DFT results

| formula | symmetry | theory | result |
|---|---|---|---|
| Hf5Pd | P4/mmm | r2SCAN-L | cell volume V (6 atoms) 125.6 Å³ |
| Cs3PrN2 | C2/m, #12 | r2SCAN | cell volume V (96 atoms) 6192 Å³; volume per atom 64.50 Å³ |
| Ba2Sc2O5 | P4/mmm, #123 | LDA | cell volume V 134.6 Å³; number of atoms in the cell 9; volume per atom 14.95 Å³ |
| Mn3Ga | P-6m2 | PET-OMat-S (machine-learned potential) | cell volume V (4 atoms) 47.01 Å³ |
| Ca6IrAu2 | P21/c | r2SCAN | cell volume V 543.6 Å³; number of atoms in the cell 18; volume per atom 30.20 Å³ |
| AgBO2 | C2/m | r2SCAN | cell volume V (Z = 4) 196.1 Å³; volume per atom 12.25 Å³ |
| Be35IrO36 | P3m1, #156 | r2SCAN | cell volume V 509.0 Å³; number of atoms in the cell 72 |
| Ba2RuHgN | P4/mmm, #123 | MACE-MPA-0 (machine-learned potential) | cell volume V 140.9 Å³; number of formula units Z 1; volume per atom 28.18 Å³ |
| CsGaF3 | Fm-3m, #225 | r2SCAN+rVV10 | cell volume V 699.2 Å³; number of atoms in the cell 40 |
| Ga5P3Te2S | Pmm2, #25 | r2SCAN | cell volume V (11 atoms) 259.6 Å³; volume per atom 23.60 Å³ |
| MnCu4Al5 | P4/mmm, #123 | LDA | cell volume V 123.7 Å³; number of atoms in the cell 10 |
| Ni3PdIn2 | P-6m2, #187 | optB86b-vdW | cell volume V (Z = 1) 97.29 Å³; volume per atom 16.21 Å³ |
| 87R-silicon carbide | - | PET-OMat-S+D3(BJ) (machine-learned potential) | cell volume V (hexagonal axes) 1786 Å³; number of atoms in the cell 174 |
| Sb2Te3 (antimony telluride) | R-3m, #166 | CHGNet 0.3.0+D3(BJ) (machine-learned potential) | cell volume V (hexagonal axes) 474.2 Å³; number of atoms in the cell 15 |
| Mg2NbN3 | C2/c, #15 | PET-OMAD-S (machine-learned potential) | cell volume V (24 atoms) 293.0 Å³ |
| Li2ZrO3 | Cmmm | r2SCAN | cell volume V 128.9 Å³; number of formula units Z 2 |
| Hg2Cd4S3Se3 | P3m1 | PBEsol | cell volume V 319.2 Å³; number of formula units Z 1; volume per atom 26.60 Å³ |
| BaTeWO6 | P3, #143 | PBEsol | cell volume V 144.9 Å³; number of formula units Z 1 |
| CaMg2Bi2 | P-3m1 | PET-OMat-S+D3(BJ) (machine-learned potential) | cell volume V (Z = 1) 146.5 Å³ |
| β-gallium(II) sulfide | - | PBE+D3(BJ) | cell volume V 171.8 Å³; number of formula units Z 4; volume per atom 21.47 Å³ |
| MnAl2I2Br6 | C2/m, #12 | r2SCAN+U+rVV10 | cell volume V 743.6 Å³; number of atoms in the cell 22 |
| KZnAs | P63/mmc, #194 | r2SCAN+D3(BJ) | cell volume V 152.4 Å³; number of atoms in the cell 6 |
| Al2TeSe | C2, #5 | r2SCAN | cell volume V 544.8 Å³; number of formula units Z 6; volume per atom 22.70 Å³ |
| ZrAuIn | P63/mmc, #194 | PBEsol | cell volume V (6 atoms) 119.7 Å³; volume per atom 19.96 Å³ |